formula; symmetry; case; theory; result
Cu6ZnGe; P-6m2, No. 187; -; r²SCAN; "hyperbolic bandwidth 0.00 eV; average interband contribution to Im(ε) in the 800–2500 nm range 47"
Cs2NaVI6; P-3m1, No. 164; -; PBEsol+DMFT; "max. long-lived d moment (PM state) 2.176 μB; maximum instantaneous local moment of a d shell 2.429 μB"
ZnNbO3F; C2/m; -; r²SCAN; "ω_max 1015 cm-1; maximum longitudinal phonon frequency at the Gamma point 1015 cm-1; first moment of the normalized phonon density of states 343 cm-1; equivalent Debye temperature for the first phonon frequency moment 659 K; width of the widest forbidden frequency range between phonon bands 49 cm-1; phonon zero-point energy EZP 63.9 meV atom⁻¹"
Rb2Pb4O7(001) slab; P-1, No. 2; terminated by 2 O over Pb2O, from the bulk band edges; HSE; E_vac − E_VBM 5.7 eV